First-principles data

[SevenNet-l3i5 (machine-learned potential)] Er₂BiS₂ [I4/mmm, #139] (remark: doubtful: it relaxed to a cell whose proportions differ from the given one's by over 8%): C11 = 50.20 GPa, C12 = 60.50 GPa, C13 = 26.06 GPa, C33 = 117.8 GPa, C44 = 2.10 GPa
[DFT-PBEsol] CrTlF₆ [R3̄, #148], at the lattice parameters of MoTlF₆: C11 = 1.49 GPa, C12 = -1.96 GPa, C13 = -1.13 GPa, C33 = 4.21 GPa, C44 = 1.97 GPa, largest on-site spin moment = 0.876 Bohr magnetons
[PET-OMat-S (machine-learned potential)] WNb₂Co [R3̄m, #166]: C11 = 187.7 GPa, C12 = 255.8 GPa, C13 = 135.8 GPa, C33 = 309.8 GPa, C44 = -157.1 GPa
[PET-OMat-S (machine-learned potential)] In2Ga2NAs3 [P3m1] (remark: doubtful: the cell is unstable against strain in DFT): C11 = -53.23 GPa, C12 = 178.1 GPa, C13 = 36.45 GPa, C33 = 125.8 GPa, C44 = 23.02 GPa
[SevenNet-l3i5 (machine-learned potential)] TiV₂NiSi₂ [R3̄m, #166]: C11 = 101.5 GPa, C12 = 138.0 GPa, C13 = 110.7 GPa, C33 = 182.6 GPa, C44 = 79.31 GPa
[PET-MAD-S 1.6 (machine-learned potential)] LaAu₂ZnGa₂ [P3̄m1, #164]: C11 = 139.1 GPa, C12 = 85.95 GPa, C13 = 51.24 GPa, C33 = 117.8 GPa, C44 = -8.87 GPa
[DFT-PBEsol] CuSiO3 [R-3] (remark: doubtful: the cell is unstable against strain in DFT): C11 = 370.1 GPa, C12 = 201.5 GPa, C13 = 118.3 GPa, C33 = 320.0 GPa, C44 = -69.25 GPa
[HSEsol] MgYZn2Hg [I-4m2] (remark: doubtful: the cell is unstable against strain in DFT): C11 = 61.21 GPa, C12 = 91.56 GPa, C13 = 56.11 GPa, C33 = 111.8 GPa, C44 = 42.60 GPa
[PET-MAD-S 1.6+D3(BJ) (machine-learned potential)] CuBGe₄N₄ [P4̄3m, #215]: C11 = 53.54 GPa, C12 = 53.93 GPa, C44 = -7.89 GPa